chalcopyrite magnesium silicon arsenide (110) surface in I-42d, No. 122 by the study of adsorption in HSE06+D4 (starting from r2SCAN's structures) → adsorption energy of O by HSE06+D4 0.10 eV, adsorption energy of S by HSE06+D4 -0.53 eV, adsorption energy of O less that of S by HSE06+D4 0.63 eV